Calculated properties

cesium gold fluoride (Cs7Au4F) [#12]; r²SCAN; distance to the convex hull: 47 meV/atom; cohesive energy: 2.29 eV per atom; density of states at the Fermi level: 0.52 per eV per atom; bare linear specific-heat coefficient γ_b: 14.6 mJ/(mol K²); density ρ: 5.18 g/cm^3; formation enthalpy with spin-orbit coupling: -0.648 eV per atom